Calculated properties

Q: What does HSE06 give for a (101)-oriented surface of CuPN2 (I-42d) (top layer half a layer of Cu, then N, from the bulk band edges)?
A: The surface electron affinity is 3.11 eV.

Q: What does r2SCAN+rVV10 with HSE06 band edges give for R-3m Ge4As2Te7(0001) on Fd-3m MgSc2S4(110)?
A: The valence offset (film less substrate) is 1.43 eV and the conduction offset (film less substrate) is -1.01 eV.

Q: What does HSE12s give for a (010)-oriented surface of AgGa4Al3 (C2/m) (4.3 Å slab)?
A: The computed band gap is 0.00 eV.

Task: estimate the HSE06 result for Zn on Ga's site in amorphous InGaZnO4 (mean over sites) (remark: this method missed its lab check; a learned potential made the glass; only 3 of 6 sites gave a value).
Answer: vertical level above valence band (charge -1 to 0) 0.10 eV and vertical level below conduction band (charge -1 to 0) 2.67 eV

Q: What does r2SCAN shifted to the HSE06 gap give for AgPbF4 (I4/mcm)?
A: The refractive index at long wavelengths is 1.89, the electronic permittivity is 3.56, the refractive index at 589 nm is 2.17, the birefringence at long wavelengths is 0.109, the birefringence at 589 nm is 0.145 and the onset of direct absorption at 1 per μm is 2.17 eV.

Task: estimate the r2SCAN with HSE06 band edges result for N on O's site in Ag2SO3 (P21/c) (site 4e at 0.16 0.62 0.13).
Answer: transition level above valence band (+1/0) 0.51 eV, transition level below conduction band (+1/0) 3.00 eV, transition level above valence band (0/-1) 1.15 eV and transition level below conduction band (0/-1) 2.36 eV

Q: What does r2SCAN+rVV10 give for Ba3TeS2 (Immm)?
A: The electron mass (along b) is 0.35 m_e, the electron mass (along a) is 0.49 m_e and the electron mass (along c) is 0.54 m_e.

Task: estimate the r2SCAN+rVV10 result for a TiN(100)/TiNiSn(100) junction.
Answer: shortest distance across 1.85 Å and interface dipole -1.22 eV